Simulation summary

Compound & Symmetry & Functional & Unit cell volume (Z = 2) [Å³] \\
\hline
Ba2LaNbO6 & I4/m & r²SCAN & 323.4 \\